{"compound": "orthorhombic magnesium zinc yttrium silicide (MgZn3Y2Si4)", "space_group": "No. 69", "method": "HSE06", "remark": "doubtful: the cell and its end members may not have kept one structure", "energy of mixing from Mg2YSi2 and Zn2YSi2 in the P4/mmm structure [meV/atom]": 0.066}